Cu3SeBr2 (Imm2, No. 44) by r2SCAN meta-GGA → magnetic moment 0.00 μB/formula unit